DFT results

crystal & symmetry & theory & electron effective mass [mₑ] \\
\hline
LiSbBr$_4$ & P2/m & r2SCAN+rVV10 & 0.51 \\